DFT results

According to PBEsol, Mg2ZnHg4Te7 [R3m] has a cell volume (hexagonal axes, 42 atoms) of 1399 Å³.